Formula; Symmetry; Case; Functional; Remark; Result
FeZn13; C2/m; +2% biaxial strain in the (001) plane, other dimensions held; MACE-MPA-0 (machine-learned potential); -; "energy relative to the unstrained cell 6.142 meV/atom; mean in-plane stress, positive in tension 3.188 GPa"
TiVH₄; P4/mmm; -; DFT-r2SCAN; -; computed band gap 0.00 eV
Pb₂SSe; -; 2D sheet; DFT-PBE; doubtful; ionization potential 4.24 eV
BeAuScSe₃; P-3m1; -; DFT-r2SCAN; -; "density 5.99 g/cm³; energy above competing phases 57 meV/atom; cohesive energy 4.24 eV/atom"
MoMn₂FeB₄; Pm; -; DFT-r2SCAN; -; "largest atomic moment 2.62 μB; magnetisation 1.18 T; size of the spin polarisation at Fermi level 16 %; lead of parallel spins over the best other order 51.7 meV per magnetic atom"
LaRhSiH; P4/nmm; -; linear response in PBEsol; -; electron-phonon coupling λ 0.39
CaFe₂Si₂; I4/mmm; double counting: fixed, kelvin: 600; PBEsol+DMFT at 600 K with a fixed double counting, paramagnetic; -; "paramagnet's gap by DMFT 0.0 eV; mass enhancement by DMFT 2.5; electronic heat capacity coefficient γ by DMFT, per formula unit 44.1 mJ/(mol K²); paramagnet's largest lasting local moment along one axis by DMFT 1.1 μB; largest instantaneous local moment along one axis by DMFT 2.01 μB"
Heusler ScPd₂Ga; -; -; DFT-PBEsol; without LO-TO splitting; highest zone-center phonon 238 cm-1